| compound | symmetry | theory | calculated lowest direct bandgap [eV] |
|---|---|---|---|
| SrCaMnTiO6 | P4mm | HSE06 | 1.76 |